First-principles data

Formula & Symmetry & Theory & Result \\
\hline
Mg5BeSSe5 & R3 & DFT-r2SCAN & cell volume V (hexagonal axes) 860.9 Å³; number of formula units Z 3; volume per atom 23.91 Å³ \\
NaH$_{2}$P$_{3}$O$_{6}$F$_{6}$ & Pbcn & r2SCAN+rVV10 & unit-cell volume 957.6 Å³; number of atoms in the cell 72 \\
Hg$_{3}$Bi$_{2}$S$_{2}$Cl$_{8}$ & C2/m & r2SCAN+D3(BJ) & unit cell volume (30 atoms) 799.4 Å³ \\
wurtzite AlP & P63mc & CHGNet 0.3.0 (machine-learned potential) & unit cell volume (4 atoms) 83.61 Å³ \\